## Bi2Ir2O7 (Fd-3m)
r²SCAN results
film strain for the best lattice match to cubic LaAlO$_3$(001) without symmetry breaking: 3.7 %
misfit strain for the best simple symmetry-preserving match to cubic LaAlO$_3$(001): 3.7 %
ε$_{misfit}$ (best simple match, cubic LaAlO$_3$(001)): 3.7 %